Computed values

compound  symmetry  theory  formation energy from the elements [eV/atom]
I8 K3 Sr1 Tl3  R-3m  r²SCAN+rVV10  -1.3